crystal & symmetry & case & theory & result \\
\hline
NdIrSi3 & I4mm & - & HSE06 hybrid DFT & intrinsic S$_{aa}$(300 K) 4 uV/K; intrinsic S$_{aa}$(600 K) 6 uV/K; intrinsic S$_{aa}$(900 K) 6 uV/K; undoped c-axis Seebeck coefficient at room temperature 5 uV/K; undoped c-axis Seebeck coefficient at 600 K 9 uV/K; undoped c-axis Seebeck coefficient at 900 K 13 uV/K \\
Y$_{3}$Ru$_{3}$InGa$_{8}$ & Pm-3m & - & r2SCAN meta-GGA & plasma frequency 3.30 eV; Fermi velocity v$_{F}$ (rms) 4.64 ×10⁵ m/s; electrical resistivity times electron MFP 22.9 ×10⁻¹⁶ Ω m² \\
Cd$_{2}$ZnSe$_{3}$ & Imm2 & Zn vacancy (VZn), at the defect's most favorable μ limit & r2SCAN+rVV10 with HSE06 band edges & E$_{form}$ (E$_{F}$ at midgap) 1.53 eV \\
K$_{6}$CoF$_{8}$ & R-3m & - & r2SCAN+U & Bader partial charge averaged over K sites 0.88 e; Bader partial charge averaged over Co sites 1.52 e; Bader partial charge averaged over F sites -0.85 e \\
KTbS$_{2}$ & R-3m & - & r2SCAN+rVV10 & electron density-of-states effective mass 1.4 mₑ; effective DOS N$_{c}$ (T = 300 K) 4e+19 per cm³; energy difference between the first and second conduction bands 2.61 eV; effective mass of a hole (m*$_{h}$) 0.85 mₑ; hole density-of-states effective mass 1.7 mₑ; effective density of states in the valence band at room temperature 5.4e+19 per cm³ \\
AgNbS$_{3}$ & Cmcm & - & HSE06 hybrid DFT & calculated lowest direct bandgap 0.63 eV; calculated E$_{g}$^SOC 0.28 eV; calculated lowest direct bandgap including spin-orbit interaction 0.63 eV \\
Cmcm CaSO4(100) on P21/m V2O5(001) & - & - & r2SCAN+rVV10 & work of interfacial separation 0.341 J m-2; shortest nearest-neighbour distance across the interface 2.57 Å; interface dipole 0.401 eV \\
Ca$_{3}$Sn & P6$_{3}$/mmc & - & r2SCAN meta-GGA & atomic volume 31.2 Å^3/atom \\